compound & symmetry & theory & E$_{ad}$ of NH$_3$ on a metal(loid) cation [eV] \\
\hline
Ga$_2$Mn$_3$O$_8$ (100) surface & C2/m & r2SCAN+U & -1.56 \\